DFT results

| formula | space group | case | functional | remark | result |
|---|---|---|---|---|---|
| NbSbSe4 | No. 12 | - | r²SCAN+rVV10 | - | N(EF) with SOC 0.20 per eV per atom |
| MgZrN2 | No. 166 | - | r2SCAN meta-GGA | - | G 134 GPa; Young's modulus 325 GPa |
| Cu2MnBr8 | P-1 | - | r²SCAN+U+rVV10 | - | total magnetic moment per atom 0.00 μ_B/atom |
| GdFeCl | P-3m1 | - | HSE06 hybrid DFT | - | computed Eg 0.00 eV |
| MnPaI6 | No. 12 | - | r²SCAN+U+rVV10 | - | average volume per atom 40.2 Å^3/atom |
| bismuth indate (BiInO3) | No. 33 | (110) slab, terminated by a half layer of Bi over a half layer of O, a half layer of Bi and 2 O, from the bulk band edges | HSE06 hybrid DFT | - | E_vac − E_VBM 6.12 eV |
| P42/mnm TaO2(100) on P63/mmc WSe2(0001) | - | - | r²SCAN+rVV10 | this method failed a lab check: work of separation | work of separation 0.30 J/m² |
| Pd6AuIn2 | C2/m | - | PET-OMat-S (machine-learned potential) | - | heat of formation -0.38 eV per atom |
| silicon carbide (10−10) (4H type)/bismuth (0001) interface | - | - | r²SCAN+rVV10 | this method failed its lab check | work of separation 1.34 J/m²; effective work of adhesion min(W_sep, 2γ_metal) 0.62 J/m²; contact angle (CA) 0 deg |
| NASICON-type silver titanium phosphate | - | (10-14) slab, terminated by O over TiO | r2SCAN meta-GGA | - | offset of occupied surface levels above the VB edge 0.42 eV; offset of the empty surface band minimum below the bulk CBM 0.12 eV; mean of the two principal surface stresses (tension positive) 0.4 N/m |
| Rh2SnP | Pmmn | - | r2SCAN meta-GGA | - | main component Vzz of the EFG tensor at Rh -3.16 ×10²¹ V/m²; EFG asymmetry parameter η at the Rh site 0.22; main component Vzz of the EFG tensor at Sn 10.2 ×10²¹ V/m²; EFG asymmetry parameter η at the Sn site 0.70; main component Vzz of the EFG tensor at P 2.90 ×10²¹ V/m²; EFG asymmetry parameter η at the P site 0.23 |
| Rb2Cu2Cl5 | No. 46 | - | r²SCAN+U+rVV10 | - | 4p orbital population per Rb atom (occupied states) 6.0; Rb 4p-band center vs. EF (occupied states) -9.82 eV; 3d orbital population per Cu atom (occupied states) 9.6; Cu 3d-band center vs. EF (occupied states) -2.85 eV; 3p orbital population per Cl atom (occupied states) 5.6; Cl 3p-band center vs. EF (occupied states) -2.94 eV |
| CaWN3 | No. 12 | - | HSE06 hybrid DFT | - | computed Eg 1.43 eV |
| Sr4Pt3Zn | No. 25 | - | r2SCAN meta-GGA | - | average QTAIM atomic volume of Sr 20.8 Å^3; average QTAIM atomic volume of Pt 36.0 Å^3; average QTAIM atomic volume of Zn 28.8 Å^3 |
| Fe2IrCl8 | No. 8 | - | r²SCAN+U+rVV10 | - | electron m* (∥ b) 14 m_e |
| C10H11MnO3 | No. 11 | - | r²SCAN+rVV10 | - | pressure coefficient of the band gap dE_g/dP -9.6 meV/GPa; computed slope of Eg versus the natural logarithm of volume 0.12 eV; computed volume deformation potential of the minimum direct band gap 0.01 eV; bulk modulus (K) 12.0 GPa |